Computed values

| Compound | Symmetry | Case | Method | Remark | Result |
|---|---|---|---|---|---|
| K3B6O10Br | R3m | Ba_K defect | r2SCAN with HSE06 band edges | - | zero-phonon energy for hole capture at a centre of charge 0 5.52 eV; Franck–Condon relaxation energy on hole trapping by the 0 charge state 2.22 eV; mean phonon energy of the q → q + 1 hole-capture transition with q = 0 99 meV; lower limit of the Huang-Rhys parameter for hole capture at q = 0 22.5; classical barrier height Eb for nonradiative h⁺ capture at q = 0 1.23 eV; emission peak energy for radiative hole capture in charge state 0 3.30 eV |
| monoclinic As2Se3 | P21/c | As on Se's site, site 4e at 0.13 0.62 0.6 | r2SCAN+rVV10 with HSE06 band edges | further charges may be stable | zero-phonon line for electron capture in charge state 0 1.04 eV; relaxation energy for electron capture in charge state 0 0.26 eV; mean phonon energy of the q → q − 1 electron-capture transition with q = 0 20 meV; lower bound to the Huang-Rhys S factor for electron capture at a centre in charge state 0 13.2; classical electron capture barrier for charge state 0 0.57 eV; vertical emission energy for radiative electron capture by the 0 state 0.78 eV |